{"compound": "HfIrCuAl", "space_group": "Imm2", "method": "DFT-r2SCAN", "volume of the conventional unit cell (Z = 2) [Å³]": 122.2}
{"compound": "Hf5ZnSn3", "space_group": "P63/mcm", "method": "DFT-r2SCAN", "unit cell volume [Å³]": 369.5, "number of atoms in the cell": 18}
{"compound": "ScPdIn2", "space_group": "Cmcm", "method": "DFT-r2SCAN", "unit cell volume (16 atoms) [Å³]": 328.6}
{"compound": "full-Heusler TaRu2Al", "method": "DFT-PBEsol", "cell volume V [Å³]": 229.7, "number of formula units Z": 4}
{"compound": "Sr2BiTaO6", "space_group": "I4/m", "method": "SevenNet-l3i5 (machine-learned potential)", "unit cell volume (20 atoms) [Å³]": 304.6}
{"compound": "CsRbCa2As2", "space_group": "P4mm", "method": "DFT-HSE06", "volume of the unit cell [Å³]": 218.4, "number of formula units Z": 1}
{"compound": "ordered Cd0.2Zn0.8S0.2Se0.8", "space_group": "Imm2", "method": "r²SCAN+D3(BJ)", "cell volume V (20 atoms) [Å³]": 456.7}
{"compound": "Ba2Ag3Ga4Sn", "space_group": "P-4m2", "method": "DFT-r2SCAN", "cell volume (10 atoms) [Å³]": 239.8}
{"compound": "ordered YAs0.5Sb0.5", "space_group": "P3m1", "method": "MACE-MPA-0 (machine-learned potential)", "volume of the conventional unit cell (8 atoms) [Å³]": 222.2}
{"compound": "La6Cu5Sb8", "space_group": "I-4", "method": "DFT-r2SCAN", "unit cell volume (38 atoms) [Å³]": 960.3}
{"compound": "Rb2TiTeO6", "space_group": "Fm-3m", "method": "DFT-r2SCAN", "conventional cell volume (Z = 4) [Å³]": 498.4}
{"compound": "perovskite barium metastannate", "method": "PBE+rVV10L", "unit cell volume [Å³]": 72.54, "number of atoms in the cell": 5}
{"compound": "ordered W0.5Mo0.5NCl", "space_group": "P-6m2", "method": "vdW-DF-cx", "conventional cell volume [Å³]": 81.41, "number of atoms in the cell": 6}
{"compound": "Sr2Bi2O5", "space_group": "P21/c", "method": "DFT-r2SCAN", "unit cell volume [Å³]": 308.9, "number of atoms in the cell": 18}
{"compound": "V5Pt", "space_group": "P-1", "method": "DFT-r2SCAN", "unit cell volume (6 atoms) [Å³]": 80.64, "volume per atom [Å³]": 13.44}
{"compound": "Rh6SnPb", "space_group": "Cmmm", "method": "SOGGA", "unit cell volume [Å³]": 240.5, "number of atoms in the cell": 16}
{"compound": "CaCu2Si2", "space_group": "I4/mmm", "method": "DFT-PBE", "unit cell volume (Z = 2) [Å³]": 165.9}
{"compound": "BaCo4In2Ge4", "space_group": "I-42m", "method": "DFT-PBE", "conventional cell volume (22 atoms) [Å³]": 388.3, "volume per atom [Å³]": 17.65}
{"compound": "strontium dioxide", "space_group": "Immm", "method": "DFT-HSE06", "volume of the conventional unit cell (Z = 2) [Å³]": 91.93, "volume per atom [Å³]": 15.32}
{"compound": "Cs3PrO3", "space_group": "C2/m", "method": "r²SCAN0", "conventional cell volume (Z = 4) [Å³]": 794.4}
{"compound": "Cs2AgAlH6", "space_group": "Fm-3m", "method": "DFT-PBE", "volume of the unit cell (Z = 4) [Å³]": 612.7}
{"compound": "L12 PtNi3", "method": "DFT-PBEsol", "volume of the unit cell (4 atoms) [Å³]": 46.65}
{"compound": "calcium diiodide", "space_group": "P-62m", "method": "DFT-r2SCAN", "cell volume [Å³]": 316.9, "number of formula units Z": 3, "volume per atom [Å³]": 35.21}
{"compound": "BaRh5As3", "space_group": "Cmcm", "method": "DFT-r2SCAN", "unit cell volume (Z = 4) [Å³]": 640.8, "volume per atom [Å³]": 17.80}